the Wannier-Mott model (on r2SCAN's masses and permittivity) run on calcium gallium phosphide CaGa2P2 (space group P63/mmc) finished: Wannier-Mott exciton binding energy = 0.0101 eV, Wannier exciton Bohr radius a_X = 68.1 Å